{"formula": "Ca3LuPd4", "sg": "Im-3m", "xc": "r2SCAN, quasi-harmonic to first order", "mean linear thermal expansion coefficient at 300 K from r2SCAN [ppm/°C]": 18.2, "Grüneisen γ (300 K, r²SCAN)": 2.00, "r2SCAN thermal pressure coefficient at 300 K [MPa/K]": 3.85}
{"formula": "CaLaTc4Si4", "sg": "P4/mmm", "xc": "r2SCAN, quasi-harmonic to first order", "mean linear thermal expansion coefficient at 300 K from r2SCAN [ppm/°C]": 7.2, "average linear thermal expansion coefficient from 300 to 1000 K calculated with r2SCAN [ppm/°C]": 7.8, "Grüneisen γ (300 K, r²SCAN)": 1.22, "r2SCAN thermal pressure coefficient at 300 K [MPa/K]": 2.57}
{"formula": "potassium beryllium fluoroborate (KBe2(BO3)F2)", "sg": "R32", "xc": "r2SCAN+rVV10, quasi-harmonic to first order", "mean linear thermal expansion coefficient at 300 K from r2SCAN [ppm/°C]": 27.6, "Grüneisen γ (300 K, r²SCAN)": 0.92, "r2SCAN thermal pressure coefficient at 300 K [MPa/K]": 2.08, "coefficient of thermal expansion α_a in the a direction at 300 K calculated with r2SCAN [ppm/°C]": -3.1, "coefficient of thermal expansion α_b in the b direction at 300 K calculated with r2SCAN [ppm/°C]": -3.1, "c-axis CTE at 300 K (r2SCAN) [ppm/°C]": 88.9}
{"formula": "Na2Pd3In", "sg": "R-3m", "xc": "r2SCAN, quasi-harmonic to first order", "mean linear thermal expansion coefficient at 300 K from r2SCAN [ppm/°C]": 15.8, "average linear thermal expansion coefficient from 300 to 1000 K calculated with r2SCAN [ppm/°C]": 16.3, "Grüneisen γ (300 K, r²SCAN)": 1.71, "r2SCAN thermal pressure coefficient at 300 K [MPa/K]": 3.59}
{"formula": "tetragonal cuprous sulfide", "xc": "r2SCAN, quasi-harmonic to first order", "mean linear thermal expansion coefficient at 300 K from r2SCAN [ppm/°C]": 19.4, "Grüneisen γ (300 K, r²SCAN)": 2.17, "r2SCAN thermal pressure coefficient at 300 K [MPa/K]": 5.72}
{"formula": "Na2AuAs", "sg": "Cmcm", "xc": "r2SCAN, quasi-harmonic to first order", "mean linear thermal expansion coefficient at 300 K from r2SCAN [ppm/°C]": 29.5, "Grüneisen γ (300 K, r²SCAN)": 1.61}
{"formula": "PbFCl-type lanthanum fluoride selenide", "sg": "P4/nmm", "xc": "r2SCAN, quasi-harmonic to first order", "mean linear thermal expansion coefficient at 300 K from r2SCAN [ppm/°C]": 14.3, "average linear thermal expansion coefficient from 300 to 1000 K calculated with r2SCAN [ppm/°C]": 14.9, "Grüneisen γ (300 K, r²SCAN)": 1.96, "coefficient of thermal expansion α_a in the a direction at 300 K calculated with r2SCAN [ppm/°C]": 14.7, "coefficient of thermal expansion α_b in the b direction at 300 K calculated with r2SCAN [ppm/°C]": 14.7, "c-axis CTE at 300 K (r2SCAN) [ppm/°C]": 13.5}
{"formula": "o-CsCu5S3", "xc": "r2SCAN, quasi-harmonic to first order", "mean linear thermal expansion coefficient at 300 K from r2SCAN [ppm/°C]": 29.4, "Grüneisen γ (300 K, r²SCAN)": 1.59, "r2SCAN thermal pressure coefficient at 300 K [MPa/K]": 3.30}
{"formula": "CaAl2Sb2O7", "sg": "R32", "xc": "r2SCAN, quasi-harmonic to first order", "mean linear thermal expansion coefficient at 300 K from r2SCAN [ppm/°C]": 6.3, "average linear thermal expansion coefficient from 300 to 1000 K calculated with r2SCAN [ppm/°C]": 7.7, "Grüneisen γ (300 K, r²SCAN)": 0.62}